Simulation summary

Q: What does PET-OMAD-S (machine-learned potential) give for dichromium boride (space group I4/mcm, #140)?
A: The lowest optical phonon at the zone centre (negative if imaginary) is -141.3 cm⁻¹.

Task: estimate the MACE-MPA-0 (machine-learned potential) result for V3MoAl2N2 (space group P3m1, #156).
Answer: lowest optical phonon at the zone centre (negative if imaginary) 84.12 cm⁻¹

Q: What does PBEsol give for niobium arsenide (space group P63/mmc, #194)?
A: The lowest optical phonon at the zone centre (negative if imaginary) is 156.1 cm⁻¹.

Q: What does PBE give for HgAlInTe2Se2 (space group C2, #5)?
A: The lowest optical phonon at the zone centre (negative if imaginary) is 35.01 cm⁻¹.

Q: What does PBE give for Rb2PtC2 (space group P-3m1, #164)?
A: The lowest optical phonon at the zone centre (negative if imaginary) is 34.30 cm⁻¹.

Task: estimate the PBEsol result for V2WCN2 (space group P3m1).
Answer: lowest optical phonon at the zone centre (negative if imaginary) 188.1 cm⁻¹

Q: What does LDA give for NiAs-type PtSb?
A: The lowest optical phonon at the zone centre (negative if imaginary) is 54.61 cm⁻¹.

Q: What does PBE give for SrAs2O6 (space group P-31m, #162)?
A: The lowest optical phonon at the zone centre (negative if imaginary) is 124.3 cm⁻¹.

Q: What does PBEsol give for GeSi3 (space group P-4m2, #115) ([110]–[001] shear strain: +3%)?
A: The lowest optical phonon at the zone centre (negative if imaginary) is 113.6 cm⁻¹.

Task: estimate the PBEsol result for AgMo3 (space group P4/mmm).
Answer: lowest optical phonon at the zone centre (negative if imaginary) 146.4 cm⁻¹

Q: What does PBEsol give for AlAg (space group P4/nmm, #129)?
A: The lowest optical phonon at the zone centre (negative if imaginary) is 72.75 cm⁻¹.

Task: estimate the PBEsol result for L12 YPt3 (+1% equibiaxial strain in (001)).
Answer: lowest optical phonon at the zone centre (negative if imaginary) 116.4 cm⁻¹, resistivity from phonons at 300 K (in the basal plane) 14.99 μΩ cm, resistivity from phonons at 300 K (along c) 14.79 μΩ cm, electron-phonon coupling constant λ 0.290 and electrons' mean free path at 300 K 10.18 nm